r2SCAN gives Y$_{2}$Pd$_{3}$Ga$_{5}$ (Ibam, #72) an energy above hull of 0.0 meV/atom, a cohesive energy of 4.29 eV/atom, a states at Fermi level of 0.45 per eV per atom, an unenhanced Sommerfeld coefficient of 10.6 mJ/(mol K²) and a density of 7.71 g/cm³.
r2SCAN predicts that Zr$_{3}$SnO$_{8}$ (Immm, #71) has a mean linear thermal expansion coefficient at 300 K of 2.942 10⁻⁶/K, a mean Grüneisen parameter at 300 K of 0.735, a heat capacity at constant pressure at 300 K of 230.2 J/(mol K) and an entropy at 298.15 K of 221.2 J/(mol K).
r2SCAN gives CaEu$_{2}$NbO$_{6}$ (P2$_{1}$/c, #14) an energy above hull of 0.0 meV/atom, a cohesive energy of 6.27 eV/atom, a states at Fermi level of 1.04 per eV per atom, an unenhanced Sommerfeld coefficient of 24.5 mJ/(mol K²) and a density of 6.49 g/cm³.
r2SCAN+rVV10 gives melt-quenched amorphous Ge$_{20}$As$_{19}$Te$_{61}$ (remark: a learned potential made the glass) a vibrational entropy at 300 K of 5.57 k_B per atom and a zero-point energy of 20.9 meV/atom.
r2SCAN predicts that CaRu$_{2}$GeN (Cmcm, #63) has an energy above hull of 0.0 meV/atom, a cohesive energy of 5.21 eV/atom, a states at Fermi level of 0.51 per eV per atom, an unenhanced Sommerfeld coefficient of 6.00 mJ/(mol K²) and a density of 7.08 g/cm³.
PBEsol+DMFT predicts that Nb$_{4}$O$_{5}$ (P4$_{2}$/nmc, #137) has an electronic heat capacity coefficient γ of 4.707 mJ/(mol K²).
r2SCAN gives CaIrGaAl (C2/m, #12) an energy above hull of 64 meV/atom, a cohesive energy of 4.63 eV/atom, a states at Fermi level of 0.47 per eV per atom, an unenhanced Sommerfeld coefficient of 4.40 mJ/(mol K²), a density of 6.94 g/cm³ and a formation energy with spin-orbit coupling of -0.713 eV/atom.
PBEsol+DMFT predicts that Nb3Te2 (I4/mmm) has an electronic heat capacity coefficient γ of 5.925 mJ/(mol K²).
r2SCAN gives Ni$_{6}$SbAs (P4/mmm, #123) an energy above hull of 68 meV/atom, a cohesive energy of 4.26 eV/atom, a states at Fermi level of 0.88 per eV per atom, an unenhanced Sommerfeld coefficient of 16.64 mJ/(mol K²), a density of 9.54 g/cm³ and a formation energy with spin-orbit coupling of -0.090 eV/atom.
r2SCAN+rVV10 gives Ca2Zn3Bi4 (Cmce) an energy above hull of 90 meV/atom, a cohesive energy of 2.55 eV/atom, a states at Fermi level of 0.33 per eV per atom, an unenhanced Sommerfeld coefficient of 6.93 mJ/(mol K²), a density of 7.92 g/cm³ and a formation energy with spin-orbit coupling of -0.350 eV/atom.
PBEsol+DMFT predicts that PdPbI$_{6}$ (R-3m, #166) (+1.5% biaxial strain in the (0001) plane, other dimensions held) has an electronic heat capacity coefficient γ of 6.080 mJ/(mol K²).
r2SCAN, harmonic, at constant volume predicts that Be$_{3}$In$_{2}$Te$_{4}$ (I-4m2, #119) has a harmonic heat capacity at 298 K by r2SCAN of 199.8 J/(mol K).